DFT results

formula; space group; method; unit-cell volume [Å³]; number of atoms in the cell
NbW3; Fm-3m, #225; PBE; 264.5; 16